RbLiAu2S2 (Cmme)
functional: r2SCAN+rVV10
magnetic moment per formula unit: 0.00 μB